DFT results

formula	space group	method	result
cubic Sc₃YN	Pm3̄m	DFT (LDA)	volume of the unit cell 92.31 Å³; number of formula units Z 1
filled skutterudite NaFe₄Sb₁₂	-	SevenNet-l3i5 (machine-learned potential)	volume of the unit cell 780.2 Å³; number of formula units Z 2
trigonal Ga₂Sc₄N₃P₃	P3m1	GAM	volume of the unit cell 222.0 Å³; number of atoms in the cell 12
orthorhombic Mo₂N	Pmmn	DFT-r2SCAN	volume of the unit cell 71.70 Å³; number of atoms in the cell 6